r2SCAN+rVV10 run on amorphous Hf0.52La0.37Al0.11Ox (remark: a learned potential made the glass) finished: electronic dielectric constant = 4.09, static dielectric constant = 21.2